Q: What does r²SCAN+rVV10 give for K2ThCl6 [P21/c]?
A: The band centre from the valence band top (filled shells, Cl 3p) is -0.86 eV.

Task: estimate the r²SCAN+rVV10 result for Na2Ga3Sb3 [Pnma].
Answer: band centre from the valence band top (filled shells, Sb 5p) -2.50 eV

Task: estimate the r²SCAN+U result for RbMn2PuBr8 [P-3].
Answer: band centre from the valence band top (filled shells, Pu 5f) -0.80 eV, electrons per atom (filled shells, Br 4p) 5.5 and band centre from the valence band top (filled shells, Br 4p) -2.00 eV

Task: estimate the r²SCAN+U result for CsK2PuCl6 [R3].
Answer: band centre from the valence band top (filled shells, Pu 5f) -0.55 eV, electrons per atom (filled shells, Cl 3p) 5.6 and band centre from the valence band top (filled shells, Cl 3p) -2.55 eV

Task: estimate the r²SCAN+rVV10 result for Cs3SbSeS3 [R3c].
Answer: band centre from the valence band top (filled shells, Se 4p) -0.75 eV, electrons per atom (filled shells, S 3p) 4.9 and band centre from the valence band top (filled shells, S 3p) -1.18 eV

Q: What does DFT (r2SCAN) give for Y2Ag2SeS3 [Cm]?
A: The band centre from the valence band top (filled shells, S 3p) is -3.02 eV.

Q: What does r²SCAN+rVV10 give for RbPaSeS2 [P4/mmm]?
A: The band centre from the valence band top (filled shells, Se 4p) is -1.81 eV, the electrons per atom (filled shells, S 3p) is 4.5 and the band centre from the valence band top (filled shells, S 3p) is -2.19 eV.

Q: What does r²SCAN+rVV10 give for KTmMnTe3 [Cmcm]?
A: The band centre from the valence band top (filled shells, Te 5s) is -10.39 eV, the electrons per atom (filled shells, Te 5p) is 4.8 and the band centre from the valence band top (filled shells, Te 5p) is -1.91 eV.

Q: What does r²SCAN+rVV10 give for Ba2PbTe3 [Immm]?
A: The band centre from the valence band top (filled shells, Te 5s) is -9.49 eV, the electrons per atom (filled shells, Te 5p) is 5.1 and the band centre from the valence band top (filled shells, Te 5p) is -0.98 eV.

Task: estimate the r²SCAN+rVV10 result for Cs2LiGeCl5 [Cmc21].
Answer: band centre from the valence band top (filled shells, Cl 3p) -1.83 eV

Q: What does r²SCAN+rVV10 give for HgIn2Ga2Cl6 [P-1]?
A: The band centre from the valence band top (filled shells, Ga 4s) is -6.97 eV, the electrons per atom (filled shells, Ga 4p) is 1.6, the electrons per atom (filled shells, Cl 3p) is 5.4 and the band centre from the valence band top (filled shells, Cl 3p) is -2.99 eV.

Task: estimate the r²SCAN+rVV10 result for zero-dimensional perovskite Cs4SnBr6.
Answer: band centre from the valence band top (filled shells, Br 4p) -1.83 eV

Q: What does r²SCAN+rVV10 give for RbKMoS4 [P21/m]?
A: The band centre from the valence band top (filled shells, S 3p) is -1.82 eV.

Task: estimate the r²SCAN+rVV10 result for BaGd2S4 [Pnma].
Answer: band centre from the valence band top (filled shells, S 3p) -1.63 eV